Crystal & Symmetry & Functional & Conventional cell volume [Å³] & Number of formula units Z \\
\hline
marcasite FeTe2 & Pnnm & DFT-LDA & 118.2 & 2 \\